Calculated properties

Hf₃ZrNb₂N₆ (space group P3m1) by PET-MAD-S 1.6 (machine-learned potential) => unit cell volume 137.8 Å³, number of atoms in the cell 12, volume per atom 11.48 Å³
LaAgSSe (space group R3̄m) by HSE06 => unit cell volume (hexagonal axes) 614.6 Å³, number of formula units Z 6
WC-type MoP by r²SCAN+SOC => unit cell volume (Z = 1) 28.84 Å³, volume per atom 14.42 Å³
P2Se3 (space group C2/m) by HSE06+D3 => unit cell volume (20 atoms) 455.7 Å³, volume per atom 22.78 Å³
K2Na2HgSb2 (space group P42/mbc) by r²SCAN => unit cell volume 1053 Å³, number of atoms in the cell 28
PbSnO₃ (space group Amm2) by CHGNet 0.3.0 (machine-learned potential) => unit cell volume 143.5 Å³, number of formula units Z 2
CsTlZnCl₄ (space group P2₁/m) by r²SCAN+rVV10 => unit cell volume 414.7 Å³, number of atoms in the cell 14, volume per atom 29.62 Å³
Ba4Mg2PdAuSn4 (space group Imm2) by r²SCAN => unit cell volume (Z = 2) 802.5 Å³
TiCr₂VC₂ (space group P6₃/mmc) by PET-OMat-S (machine-learned potential) => unit cell volume (12 atoms) 128.9 Å³
TlCrCl3 (space group C2/c) by r²SCAN+U+rVV10 => unit cell volume 485.6 Å³, number of atoms in the cell 20
Ni₁₁Ge₂Te₄ (space group P4mm) by rVV10 => unit cell volume (Z = 1) 271.4 Å³
Pb2CdNSb (space group P4/mmm) by r²SCAN => unit cell volume 121.0 Å³, number of formula units Z 1
Sr₄Ag₆HgCd(AsO₄)₆ (space group P1̄) by r²SCANh => unit cell volume 611.5 Å³, number of atoms in the cell 42
vacancy-ordered double perovskite Rb₂HfBr₆ (space group Fm3̄m) by r²SCAN+rVV10 => unit cell volume 1182 Å³, number of atoms in the cell 36
Hf₂ZrVN₄ (space group P6̄m2) by PBEsol => unit cell volume 86.20 Å³, number of formula units Z 1
BaY3Ir (space group P21/m) by r²SCAN => unit cell volume 330.6 Å³, number of atoms in the cell 10
Mo₄Se₃Te₅ (space group Pm) by r²SCAN+D3(BJ) => unit cell volume 285.1 Å³, number of formula units Z 1
SnSe (space group I4/mmm) by LDA => unit cell volume (8 atoms) 211.4 Å³
LaTaN₂O (space group Ima2) by r²SCAN => unit cell volume 265.7 Å³, number of formula units Z 4
Zn₂Co₃Se₅ (space group I4̄m2) by r²SCAN => unit cell volume (20 atoms) 436.2 Å³
Ni7P4 (space group P-6m2) by r²SCAN => unit cell volume (Z = 1) 124.7 Å³, volume per atom 11.34 Å³
Re3HfS4Te4 (space group R3m) by r²SCAN => unit cell volume (hexagonal axes) 833.3 Å³, number of formula units Z 3
HfNH (space group F-43m) by r²SCAN => unit cell volume 120.5 Å³, number of atoms in the cell 12
BeB₆ (space group Fm3̄m) by PBE => unit cell volume (Z = 8) 421.7 Å³